Computed values

At the HSE06 level, Rb2PbPuSe4 (rubidium lead plutonium selenide) (space group P2/m) shows a calculated least direct gap of 0.88 eV.
At the r²SCAN0 level, Ba7Sr8PrO16 (barium strontium praseodymium oxide) (space group R-3m) shows a density of 5.75 g/cm³ and an energy above competing phases of 49 meV/atom.